r2SCAN+rVV10 run on Cu1 Ga1 Se1 Te1 [I2_12_12_1, no. 24], temp. 300 K finished: upper cut-off frequency enclosing 50% of the integrated spectral thermal conductivity κ(ω) = 33 1/cm, upper cut-off frequency enclosing 90% of the integrated spectral thermal conductivity κ(ω) = 73 1/cm
r2SCAN+U run on F6 Fe2 Zn1 [P4_2/mnm, no. 136], temp. 300 K finished: upper cut-off frequency enclosing 50% of the integrated spectral thermal conductivity κ(ω) = 73 1/cm, upper cut-off frequency enclosing 90% of the integrated spectral thermal conductivity κ(ω) = 188 1/cm